r2SCAN+rVV10 run on Zr2Co2SnTe in P-4m2, temperature: 300, grain: 50 finished: lattice thermal conductivity in its best direction at 300 K by the Boltzmann equation in r2SCAN = 20.82 W/(m K), mean lattice thermal conductivity with one isotope of each element at 300 K by the Boltzmann equation in r2SCAN = 22.07 W/(m K), share of the heat-carrying phonons' scattering that is by four-phonon collisions at 300 K by the Boltzmann equation in r2SCAN = 4.3 %, free path beyond which half of the heat is carried at 300 K by the Boltzmann equation in r2SCAN = 38.5 nm, lattice thermal conductivity along a at 300 K by the Boltzmann equation in r2SCAN = 20.36 W/(m K), lattice thermal conductivity along b at 300 K by the Boltzmann equation in r2SCAN = 20.36 W/(m K)